formula	space group	system	method	remark	result
RaCoCl4	I41/amd	-	r2SCAN+U+rVV10 shifted to the HSE06 gap	-	refractive index at 589 nm (across c) 1.66; refractive index at 589 nm (along c) 1.69
YMgInTe3	Cmcm	-	r2SCAN+rVV10	-	gap slope with pressure -137 meV/GPa; theoretical gap slope with log volume 3.56 eV; theoretical least direct gap slope with log volume 2.81 eV; hydrostatic bulk modulus 26.0 GPa
Cu2MnAsO6	P1	-	r2SCAN+U	-	energy above hull 99 meV/atom; density 5.80 g/cm³
Rb2InGaH4 (rubidium indium gallium hydride)	Amm2	-	r²SCAN	-	density 3.406 g/cm³; mean distance to the nearest neighbour 2.025 Å; lattice constant a 4.844 Å; lattice constant b 5.751 Å; lattice constant c 12.58 Å; mean distance from the Rb site to its 6 nearest neighbours 2.915 Å
Tl3RuCl7 (thallium ruthenium chloride)	Cm	-	r2SCAN+rVV10	-	largest spin moment within a sphere 1.19 μB
intermetallic Mg8PdBi2	C2/m	-	r²SCAN	-	width of hyperbolic range 0.00 eV; mean interband ε2 from 800 to 2500 nm 35
a-C81H19 (3.125 g/cm3)	-	-	r2SCAN+rVV10	a learned potential made the glass; the glass is under strong stress; this method failed its lab check; its conductivities tend to be low	Allen-Feldman thermal conductivity (600 K) 3.53 W/(m K)
Ti4CSb2	I4/mmm	-	r²SCAN	-	log moment slope with log volume 3.30; hydrostatic bulk modulus 102 GPa
cubic YNiBi(110)/monoclinic SrNb2O6(010) interface	-	-	r2SCAN+rVV10 with HSE06 band edges	-	valence offset (film less substrate) 4.32 eV; conduction offset (film less substrate) 0.0339 eV
CaCu3P2 (calcium copper phosphide)	C2/m	-	r²SCAN	-	reflectance (450 nm) 42 %; reflectance (550 nm) 43 %; reflectance (633 nm) 41 %; reflectance (650 nm) 41 %
intermetallic TiCoGa	R3m	-	r²SCAN	-	plasma frequency 1.90 eV; rms Fermi velocity 2.33 ×10⁵ m/s; resistivity times mean free path 34.2 ×10⁻¹⁶ Ω m²; lowest plasma frequency 1.29 eV; highest plasma frequency 2.14 eV; resistivity times mean free path along best axis 29.1 ×10⁻¹⁶ Ω m²
La2H4S	R-3m	absolute temperature 600 K	r²SCAN	-	lattice thermal conductivity 6.2 W/(m K); isotopically pure lattice thermal conductivity 6.2 W/(m K); lattice thermal conductivity in 100 nm grains 4.7 W/(m K); lattice thermal diffusivity 2.7 mm²/s; isochoric heat capacity 2.31 MJ/(m³ K); heat capacity weighted anharmonic linewidth percent of frequency 4.2